[r2SCAN] orthorhombic La-Ni-Sn compound LaNiSn3 (space group Cmmm, orthorhombic): Fermi-level density of states g(E_F) in the presence of SOC = 0.31 per eV per atom
[r2SCAN] hexagonal Ag-Au-Zn compound AgAu5Zn3 (space group P6_3/mcm, hexagonal): Fermi-level density of states g(E_F) in the presence of SOC = 0.27 per eV per atom
[r2SCAN] monoclinic La-Pt-Zn compound LaPt2Zn3 (space group C2/m, monoclinic): Fermi-level density of states g(E_F) in the presence of SOC = 0.41 per eV per atom, spin-orbit-corrected cohesive energy E_coh = 3.82 eV atom⁻¹
[r2SCAN] Mg14ZrSn (space group P-6m2): Fermi-level density of states g(E_F) in the presence of SOC = 0.42 per eV per atom
[r2SCAN] Hf6CoBi2 (space group P-62m): Fermi-level density of states g(E_F) in the presence of SOC = 0.56 per eV per atom
[r2SCAN] Ta4GaGe (space group P4/mcc): Fermi-level density of states g(E_F) in the presence of SOC = 0.50 per eV per atom
[r2SCAN] rhombohedral Ba-Pt-Zn-Al compound Ba2PtZn6Al (space group R-3m, rhombohedral): Fermi-level density of states g(E_F) in the presence of SOC = 0.43 per eV per atom
[r2SCAN] Sr6Pt2In (space group Immm): Fermi-level density of states g(E_F) in the presence of SOC = 0.61 per eV per atom
[r2SCAN] orthorhombic La-Pt-Cu-In compound LaPtCuIn5 (space group Imm2, orthorhombic): Fermi-level density of states g(E_F) in the presence of SOC = 0.33 per eV per atom
[r2SCAN] trigonal La-Pt-In-Sn compound La2Pt4InSn (space group P-3m1, trigonal): Fermi-level density of states g(E_F) in the presence of SOC = 0.52 per eV per atom
[r2SCAN] tetragonal Zn-In-Bi compound Zn2In2Bi (space group P4/mbm, tetragonal): Fermi-level density of states g(E_F) in the presence of SOC = 0.34 per eV per atom
[r2SCAN] hexagonal Mg-Ni-Au-In compound Mg3Ni2AuIn3 (space group P-62m, hexagonal): Fermi-level density of states g(E_F) in the presence of SOC = 0.25 per eV per atom
[r2SCAN] cubic Ta-Mn compound TaMn2 (space group Fd-3m, cubic): Fermi-level density of states g(E_F) in the presence of SOC = 0.88 per eV per atom, spin-orbit-corrected cohesive energy E_coh = 4.72 eV atom⁻¹
[r2SCAN] tetragonal Rh-Ir compound RhIr2 (space group I4/mmm, tetragonal): Fermi-level density of states g(E_F) in the presence of SOC = 0.93 per eV per atom, spin-orbit-corrected cohesive energy E_coh = 6.04 eV atom⁻¹
[r2SCAN] tetragonal Er-Au-In compound Er2Au2In (space group P4/mbm, tetragonal): Fermi-level density of states g(E_F) in the presence of SOC = 0.57 per eV per atom
[r2SCAN] hexagonal Hf4PN3 (space group P6_3/mmc, hexagonal): Fermi-level density of states g(E_F) in the presence of SOC = 0.17 per eV per atom, spin-orbit-corrected cohesive energy E_coh = 6.93 eV atom⁻¹
[r2SCAN] orthorhombic tantalum molybdenum boride (Ta3Mo2B6) (space group Cmmm, orthorhombic): Fermi-level density of states g(E_F) in the presence of SOC = 0.36 per eV per atom
[r2SCAN+rVV10] trigonal Gd2SbI2 (space group P-3m1, trigonal): Fermi-level density of states g(E_F) in the presence of SOC = 0.35 per eV per atom
[r2SCAN] rhombohedral SnSbP2 (space group R-3m, rhombohedral): Fermi-level density of states g(E_F) in the presence of SOC = 0.49 per eV per atom
[r2SCAN] tetragonal scandium copper antimonide (ScCuSb2) (space group P4/nmm, tetragonal): Fermi-level density of states g(E_F) in the presence of SOC = 0.32 per eV per atom
[r2SCAN+rVV10] rhombohedral HgBHS (space group R3m, rhombohedral): Fermi-level density of states g(E_F) in the presence of SOC = 0.02 per eV per atom
[r2SCAN] orthorhombic Pd-Au-Zn compound PdAu2Zn6 (space group Immm, orthorhombic): Fermi-level density of states g(E_F) in the presence of SOC = 0.30 per eV per atom
[r2SCAN] cubic Bi12O16(AsO4) (space group I23, cubic): Fermi-level density of states g(E_F) in the presence of SOC = 0.17 per eV per atom
[r2SCAN+rVV10] monoclinic silver osmium bromide (Ag3OsBr9) (space group Cc, monoclinic): Fermi-level density of states g(E_F) in the presence of SOC = 0.41 per eV per atom